Computed values

BaHfSbScSe6 (Pc) | HSEsol | cell volume (Z = 2): 531.4 Å³
beta-NaFeO2-type zinc germanium nitride | HSE06 | cell volume: 181.9 Å³ | number of formula units Z: 4
H9LiMg2Ni3 (P-3m1) | SevenNet-0 (machine-learned potential) | cell volume (15 atoms): 110.2 Å³
bixbyite-type N2OZr2 (Ibca) | r2SCAN | cell volume: 1042 Å³ | number of atoms in the cell: 80
boron oxide-II | PBEsol | cell volume: 149.3 Å³ | number of atoms in the cell: 20
CoIn2Cu (P4/mmm) | PBEsol (remark: not the ground state) | cell volume: 61.80 Å³ | number of atoms in the cell: 4
strontium zinc oxide (SrZnO2) (Pnma) | rigid-ion Morse (force field) | cell volume (Z = 4): 222.9 Å³
rutile iridium oxide | PET-MAD-S 1.6 (machine-learned potential) | cell volume: 63.86 Å³ | number of formula units Z: 2 | volume per atom: 10.64 Å³
Al5Ta4 (I4/mmm) | r2SCAN | cell volume: 293.8 Å³ | number of atoms in the cell: 18 | volume per atom: 16.32 Å³
stannite-type copper cadmium tin sulfide | r2SCANh | cell volume (Z = 2): 338.7 Å³
Ge2Nb2O7 (C2/m) | r2SCAN | cell volume: 347.7 Å³ | number of atoms in the cell: 22 | volume per atom: 15.80 Å³
PbV2 (I4/mmm) | PBEsol | cell volume: 97.45 Å³ | number of atoms in the cell: 6 | volume per atom: 16.24 Å³
Ti2N2BrCl (Pmm2) | r2SCAN+D3 | cell volume: 104.2 Å³ | number of formula units Z: 1
Nb4CrB6 (Cmmm) | PET-OMat-S (machine-learned potential) | cell volume (Z = 2): 232.1 Å³ | volume per atom: 10.55 Å³
Au3MgTi2 (P4/mmm) | HISS | cell volume (Z = 1): 103.8 Å³ | volume per atom: 17.31 Å³
NbO4Ru (Cmmm) | PBE | cell volume (Z = 2): 137.5 Å³ | volume per atom: 11.45 Å³